[r²SCAN] Ca4Ni [Ibam]: m(Ni) = 0.23 μB
[r²SCAN+U] CsZnVP6O18 [P1]: m(V) = 1.57 μB
[r²SCAN+rVV10] Cs2Ac2PaSe6 [C2/m]: m(Pa) = 0.97 μB
[r²SCAN] AgCu2SiF8 [P-1]: m(Cu) = 0.42 μB
[r²SCAN] TiMn2Ir3 [Cmmm]: m(Ti) = 0.05 μB
[r²SCAN] PuTa3O10 [Fddd]: m(Pu) = 2.52 μB
[r²SCAN+U] CaCeInCl6 [P-31c]: m(Ce) = 0.99 μB
[r²SCAN+U] In3UBr6 [P21/c]: m(U) = 2.78 μB
[r²SCAN] Eu2PdH4 [Pnma]: m(Pd) = -0.06 μB
[r²SCAN+U] Ba4CeV3O12 [Im-3m]: m(Ce) = 0.04 μB, m(V) = 0.82 μB
[r²SCAN] TlCuNpS3 [Cmcm]: m(Cu) = -0.06 μB, m(Np) = 2.98 μB
[r²SCAN] SrPd2O4 [I4_1/a]: m(Pd) = 0.47 μB, m(O) = 0.20 μB
[r²SCAN+rVV10] C6H6Cl2CuN4 [P-1]: m(Cu) = 0.59 μB
[r²SCAN] Ti5NbSn2 [I4/mmm]: m(Nb) = -0.13 μB
[r²SCAN+U] KPbNpCl6 [P-31c]: m(Np) = 3.71 μB
[r²SCAN] VCoIrAl [F-43m]: m(V) = 0.49 μB, m(Co) = 1.59 μB, m(Ir) = 0.06 μB, m(Al) = -0.03 μB